Calculated properties

Crystal, Symmetry, Case, Method, Lattice thermal conductivity within one 100 nm grain (a) [W/(m K)], Lattice thermal conductivity within one 100 nm grain (b) [W/(m K)], Lattice thermal conductivity within one 100 nm grain (c) [W/(m K)]
monoclinic KCr5S8, "C2/m, monoclinic", at 600 kelvin, DFT (r2SCAN), 1.1, 3.2, 0.93